Simulation summary

r²SCAN predicts that a randomly substituted solid solution of Ir1−xPdx (x = 0.254) (space group Fm-3m, No. 225) has a mixing energy per atom (ΔE_mix) of 86.8 meV per atom, an interaction parameter of mixing Ω_mix of 0.458 eV per shared site, a net spin magnetic moment per atom of 0.00 μB per atom, a density of 19.73 g/cc and a deviation from Vegard's law, (V − V_Vegard)/V_Vegard of -0.4 %.
r2SCAN+rVV10 gives a random alloy of Ca4Bi1.467P0.533O (space group I4/mmm) a mixing energy per atom (ΔE_mix) of 14.2 meV per atom, an interaction parameter of mixing Ω_mix of 0.254 eV per shared site, a density of 4.75 g/cc and a deviation from Vegard's law, (V − V_Vegard)/V_Vegard of 0.5 %.
r²SCAN predicts that a randomly substituted solid solution of Zn2VPO7 (space group C2/m, No. 12) has a mixing energy per atom (ΔE_mix) of -4.9 meV per atom, an interaction parameter of mixing Ω_mix of -0.107 eV per shared site, a density of 4.17 g/cc and a deviation from Vegard's law, (V − V_Vegard)/V_Vegard of 2.9 %.
r²SCAN gives a randomly substituted solid solution of (GaxRh1−x)2Se3 (x = 0.875) (space group Cc, No. 9) a mixing energy per atom (ΔE_mix) of 50.9 meV per atom, an interaction parameter of mixing Ω_mix of 1.162 eV per shared site, a net spin magnetic moment per atom of 0.03 μB per atom, a density of 5.09 g/cc and a deviation from Vegard's law, (V − V_Vegard)/V_Vegard of 1.8 %.